Computed values

[r²SCAN+D3(BJ)] 1T'-WTe2 (space group P2_1/m), sheet, 1 layer: average nearest-neighbor distance ⟨dNN⟩ = 2.742 Å, vertical distance between the top and bottom atoms = 4.149 Å, lattice parameter along the a axis = 3.490 Å, unit-cell parameter b = 6.278 Å
[rev-vdW-DF2] trigonal MnSeS (space group P-3m1), 4 + 4 superlattice: volume = 18.6 Å³ per atom
[r²SCAN+rVV10] orthorhombic Rb2NaAgCl5 (space group Cmc2_1): hull distance = 73 meV/atom, cohesive energy per atom = 3.06 eV atom⁻¹, ρ = 3.20 g/cm3
[DFT-r2SCAN] monoclinic PbSeO4: elastic constant C44 = 25.1 GPa, elastic constant C55 = 17.8 GPa, elastic constant C66 = 17.7 GPa, elastic constant C15 = -1.3 GPa, elastic constant C25 = -7.4 GPa, elastic constant C35 = -8.1 GPa